Task: estimate the DFT-r2SCAN result for WAlO4 (Cmmm, orthorhombic).
Answer: cell volume V (12 atoms) 118.8 Å³ and volume per atom 9.901 Å³

Q: What does DFT-PBEsol give for SnGeSi4C4 (Cm, monoclinic)?
A: The unit-cell volume is 260.1 Å³ and the number of formula units Z is 2.

Q: What does DFT-PBEsol give for CaMg7O8 (P3m1, trigonal)?
A: The volume of the unit cell is 198.8 Å³, the number of formula units Z is 1 and the volume per atom is 12.42 Å³.

Task: estimate the SevenNet-0 (machine-learned potential) result for WAlB3 (Cm, monoclinic).
Answer: volume of the unit cell 102.9 Å³ and number of formula units Z 2

Task: estimate the DFT-PBEsol result for Ti2AlC (R3m, rhombohedral).
Answer: conventional cell volume (hexagonal axes, Z = 3) 163.5 Å³

Task: estimate the optB88-vdW result for W3MoS2Se6 (Pm, monoclinic).
Answer: unit cell volume (12 atoms) 247.9 Å³

Task: estimate the PET-OMat-S+D3(BJ) (machine-learned potential) result for 1T-HfSe2 (P-3m1, trigonal).
Answer: cell volume V (Z = 1) 72.80 Å³

Task: estimate the PBEsol+D3 result for InAl2As2Sb (P3m1).
Answer: unit cell volume 158.8 Å³ and number of atoms in the cell 6

Task: estimate the SevenNet-l3i5 (machine-learned potential) result for Bi2MnFeO6 (R3).
Answer: cell volume V (hexagonal axes) 388.9 Å³ and number of atoms in the cell 30

Q: What does PET-MAD-S 1.6 (machine-learned potential) give for Ta2GaC (R3m, rhombohedral)?
A: The volume of the conventional unit cell (hexagonal axes) is 169.1 Å³ and the number of formula units Z is 3.

Task: estimate the optPBE-vdW result for Zr2Ir (I4/mmm).
Answer: unit cell volume (Z = 2) 117.6 Å³

Q: What does PET-OMAD-S (machine-learned potential) give for Ta3Mo3C4N2 (P2)?
A: The cell volume V is 126.2 Å³, the number of formula units Z is 1 and the volume per atom is 10.51 Å³.

Task: estimate the DFT-HSE06 result for LuTaO4 (C2/m).
Answer: volume of the unit cell (Z = 4) 354.5 Å³

Q: What does DFT-r2SCAN give for YAgAuZn (F-43m, cubic)?
A: The unit cell volume is 310.9 Å³ and the number of formula units Z is 4.

Q: What does r²SCAN+rVV10 give for SmNi2Sb2 (P4/nmm, tetragonal)?
A: The unit cell volume is 192.2 Å³ and the number of atoms in the cell is 10.

Task: estimate the DFT-r2SCAN result for MoBe2 (I4/mmm, tetragonal).
Answer: unit-cell volume 64.14 Å³, number of formula units Z 2 and volume per atom 10.69 Å³

Task: estimate the r²SCAN+rVV10 result for Ag3BO3 (R32, rhombohedral).
Answer: conventional cell volume (hexagonal axes, Z = 3) 273.4 Å³

Task: estimate the MACE-MPA-0 (machine-learned potential) result for PdNiSi4 (R-3m, rhombohedral) (remark: doubtful: it relaxed to a cell whose proportions differ from the given one's by over 8%).
Answer: conventional cell volume (hexagonal axes, 18 atoms) 268.6 Å³ and volume per atom 14.92 Å³

Q: What does SevenNet-0 (machine-learned potential) give for Zr3AlN (Cmcm, orthorhombic)?
A: The unit cell volume is 353.2 Å³, the number of atoms in the cell is 20 and the volume per atom is 17.66 Å³.

Q: What does DFT-PBEsol give for Ba2SrTi3O9 (Pm)?
A: The volume of the unit cell (Z = 1) is 185.8 Å³.

Q: What does MS0 give for Sc6PtS2 (P-62m)?
A: The unit-cell volume is 174.4 Å³ and the number of formula units Z is 1.

Task: estimate the DFT-PBEsol result for BaAg2Ga (R-3m, rhombohedral).
Answer: unit cell volume (hexagonal axes, Z = 3) 308.9 Å³

Q: What does r²SCANh give for Cu2Sb (P4/nmm, tetragonal)?
A: The unit cell volume (6 atoms) is 96.90 Å³ and the volume per atom is 16.15 Å³.

Task: estimate the DFT-PBEsol result for RhNi2Cu5 (C2/m, monoclinic).
Answer: volume of the conventional unit cell (Z = 2) 182.6 Å³